First-principles data

Mg2Ge(110) on a ZnGeP2(110) substrate | r2SCAN+rVV10 | interfacial work of separation: 1.40 J/m^2 | shortest interatomic distance across the interface: 2.39 Å | interfacial dipole energy: -0.89 eV
TaSb2(10-1) on an Ag2GeO3(010) substrate | r2SCAN+rVV10 (remark: this method failed a lab check: work of separation) | interfacial work of separation: 1.12 J/m^2
Al(111) on a Ru(0001) substrate | r2SCAN+rVV10 | interfacial work of separation: 4.42 J/m^2 | shortest interatomic distance across the interface: 2.42 Å | ΔΦ (film relative to the substrate): -1.03 eV
Fm-3m Cu(100) on I41/amd TiO2(112) | r2SCAN+rVV10 (remark: this method failed a lab check: work of separation) | interfacial work of separation: 0.829 J/m^2
CaF2(110) on a XeF2(110) substrate | r2SCAN+rVV10 | interfacial work of separation: 0.302 J/m^2 | shortest interatomic distance across the interface: 2.44 Å | interfacial dipole energy: 0.388 eV
PaAs2(001) on a CuAl(10-1) substrate, coincidence cell 2 | r2SCAN+rVV10 | interfacial work of separation: 1.67 J/m^2 | shortest interatomic distance across the interface: 2.34 Å | ΔΦ (film relative to the substrate): 0.112 eV
Sc4C3(110) on a BaSnO3(110) substrate | r2SCAN+rVV10 | interfacial work of separation: 3.12 J/m^2 | shortest interatomic distance across the interface: 1.41 Å | interfacial dipole energy: -0.649 eV
Pm-3m NiAl(110) on Pm-3m CsCl(110) | r2SCAN+rVV10 (remark: this method failed a lab check: work of separation) | interfacial work of separation: 0.38 J/m^2
NdOBr(001) on a BaSnO3(100) substrate, coincidence cell 2 | r2SCAN+rVV10 | interfacial work of separation: 0.308 J/m^2 | shortest interatomic distance across the interface: 3.02 Å | interfacial dipole energy: -0.382 eV
Bi(0001)/K-terminated KMgF3(001) (cubic perovskite type) | r2SCAN+rVV10 (remark: this method failed a lab check: a work of adhesion's change between two substrates) | interfacial work of separation: 0.150 J/m^2 | work of adhesion (limited to the metal's work of cohesion): 0.155 J/m^2 | Young contact angle θ_Y: 120 degrees
TmIn3(100) on a LaS(100) substrate | r2SCAN+rVV10 | interfacial work of separation: 1.33 J/m^2 | shortest interatomic distance across the interface: 3.30 Å | ΔΦ (film relative to the substrate): 2.29 eV
rhombohedral MoS2(0001) on an AlSb(111)B substrate | r2SCAN+rVV10 | interfacial work of separation: 0.35 J/m^2 | shortest interatomic distance across the interface: 2.43 Å | interfacial dipole energy: 0.33 eV
Fm-3m SrF2(111) on F-43m ZnSe(111)A, fit 2 | r2SCAN+rVV10 | interfacial work of separation: 0.637 J/m^2 | shortest interatomic distance across the interface: 2.17 Å | interfacial dipole energy: -0.947 eV
CoGa(110) on a cubic GaN(110) substrate | r2SCAN+rVV10 (remark: this method failed a lab check: work of separation) | interfacial work of separation: 1.72 J/m^2
CoSn(10-10) on a Ba2ZnN2(001) substrate | r2SCAN+rVV10 (remark: this method failed a lab check: work of separation) | interfacial work of separation: 1.45 J/m^2
Na2Se(111) on a SbI3(0001) substrate | r2SCAN+rVV10 | interfacial work of separation: 0.214 J/m^2 | shortest interatomic distance across the interface: 3.15 Å | interfacial dipole energy: -0.419 eV
Ca(110) on a Zr9S2(110) substrate | r2SCAN+rVV10 | interfacial work of separation: 1.76 J/m^2 | shortest interatomic distance across the interface: 3.16 Å | ΔΦ (film relative to the substrate): -0.625 eV
Pt(001)/TiSi2(001) (C49 structure) | r2SCAN+rVV10 (remark: this method failed its lab check) | interfacial work of separation: 5.10 J/m^2 | work of adhesion (limited to the metal's work of cohesion): 5.00 J/m^2 | Young contact angle θ_Y: 0 degrees
cubic CdS(100) on a MgGeAs2(001) substrate | r2SCAN+rVV10 | interfacial work of separation: 2.06 J/m^2 | shortest interatomic distance across the interface: 2.37 Å
Pm-3m TmTl(100) on Cm AlGa3N4(010) [wurtzite (11-20)] | r2SCAN+rVV10 (remark: this method failed a lab check: work of separation) | interfacial work of separation: 3.55 J/m^2
CdZnTe2(001) [zincblende (100)] on a ThOSe(001) substrate | r2SCAN+rVV10 | interfacial work of separation: 0.26 J/m^2 | shortest interatomic distance across the interface: 2.68 Å | interfacial dipole energy: 0.32 eV
Pm-3m HoRh(110) on F-43m AlAs(110) | r2SCAN+rVV10 (remark: this method failed a lab check: work of separation) | interfacial work of separation: 2.18 J/m^2
K(110)/NbB(010) (CrB type) | r2SCAN+rVV10 | interfacial work of separation: 0.82 J/m^2 | work of adhesion (limited to the metal's work of cohesion): 0.26 J/m^2 | Young contact angle θ_Y: 0 degrees | equilibrium interface separation d_eq: 3.32 Å
Nb3Au(111) on a TiSi(001) substrate | r2SCAN+rVV10 | interfacial work of separation: 3.98 J/m^2 | shortest interatomic distance across the interface: 2.49 Å | ΔΦ (film relative to the substrate): 0.01 eV
NbRh3(100) on an As2Te3(001) substrate | r2SCAN+rVV10 (remark: this method failed a lab check: work of separation) | interfacial work of separation: 3.20 J/m^2
PtGeSe(010) on an InP(110) substrate, coincidence cell 2 | r2SCAN+rVV10 | interfacial work of separation: 0.711 J/m^2 | shortest interatomic distance across the interface: 2.34 Å | interfacial dipole energy: 0.905 eV
Cmc21 Zn2PN3(100) on Fm-3m CdF2(110) | r2SCAN+rVV10 | interfacial work of separation: 1.30 J/m^2 | shortest interatomic distance across the interface: 1.95 Å | interfacial dipole energy: 0.00821 eV
SrTiO3(100) on a La2O2S(01-11) substrate | r2SCAN+rVV10 | interfacial work of separation: 1.54 J/m^2 | shortest interatomic distance across the interface: 1.96 Å | interfacial dipole energy: 0.79 eV
Ni(001) on Hf-ended SrHfO3(101) (orthorhombic perovskite structure) | r2SCAN+rVV10 (remark: this method failed a lab check: a work of adhesion's change between two substrates) | interfacial work of separation: 2.12 J/m^2 | work of adhesion (limited to the metal's work of cohesion): 2.12 J/m^2 | Young contact angle θ_Y: 106 degrees
ThNi2(10-10) on a BeTe(110) substrate | r2SCAN+rVV10 (remark: this method failed a lab check: work of separation) | interfacial work of separation: 2.26 J/m^2
Mg(0001)/Y-terminated YB2(11−21) (aluminium diboride type) | r2SCAN+rVV10 | interfacial work of separation: 1.39 J/m^2 | work of adhesion (limited to the metal's work of cohesion): 1.33 J/m^2 | Young contact angle θ_Y: 0 degrees | equilibrium interface separation d_eq: 2.09 Å
TiAlN2(001) [rock salt (100)] on an InN(11-20) substrate | r2SCAN+rVV10 (remark: this method failed a lab check: work of separation) | interfacial work of separation: 2.66 J/m^2